Calculated properties

r²SCAN run on L12 Mn₃Ge, dilute-limit Ag incorporation (remark: it replaces Mn) finished: ΔH_sol at saturation = 0.84 eV, relaxation volume ΔV_rel = 10.2 Å³ per solute atom
r²SCAN run on Ac₂Mn₂S₅ (No. 12) finished: energy above the convex hull = 9 meV per atom, atomisation energy per atom = 5.04 eV atom⁻¹, density = 5.71 g/cc, SOC-corrected formation energy = -1.894 eV atom⁻¹
PET-OMAD-S (machine-learned potential) run on NbMo (Pm-3m) finished: mean atomic volume = 16 Å³/atom
WC run on Cs₂SrCdCl₆ (No. 225) finished: theoretical energy band gap = 3.9 eV
r²SCAN run on Ce₃FeC₃(111) (No. 63) finished: surface energy γ = 1.3 J/m²
r²SCAN+U run on Cu2NiSiO5 (C2/m), (11-1) surface, ending in Cu over O and, on the other side, ending in Cu over Cu and O finished: mean surface energy γ = 1.21 J/m², unoccupied surface-state position below the conduction band edge = 0.38 eV, isotropic part of the mean tensile surface stress = 0.0 N/m
r²SCAN run on FeRuRh6 (P4/mmm) finished: shear modulus μ = 155 GPa, E = 390 GPa, Poisson's ratio ν = 0.26, density = 11.8 g/cc, modulus of hydrostatic compression = 268 GPa, elastic anisotropy index Aᵁ = 0.30
LDA run on BaYMn₄P₄ (No. 123), at 3 GPa (remark: doubtful) finished: magnetocrystalline anisotropy energy (MAE, easy axis positive) = -0.004 meV per atom, magnetocrystalline anisotropy energy density (positive for an easy axis) = -0.042 MJ/m³, local orbital moment on the most magnetic species = 0.005 μB
r²SCAN+rVV10 run on KLaSiS₄ (No. 4) finished: average self-force constant of K = 25 N/m, average self-force constant of La = 122 N/m, average self-force constant of Si = 323 N/m, average self-force constant of S = 136 N/m
r²SCAN run on AgZnMn4Se8 (F-43m) finished: mean atomic volume = 22 Å³/atom
HSE06 run on K₃BiBr₆ (No. 14) finished: theoretical min. direct gap = 4.51 eV, bandgap calculated with spin–orbit coupling (SOC) = 3.35 eV, theoretical smallest direct gap including spin–orbit coupling (SOC) = 3.42 eV
PBEsol+U run on In₂Ru₂O₇ (No. 227) finished: electronic part of the relative permittivity (εel) = 8.30, ionic contribution to the dielectric constant = 14.1, refraction index = 2.88, birefringence magnitude = 0.000, R (below Eg) = 0.235, electronic contribution to the polarizability = 21.0 Å³ per formula unit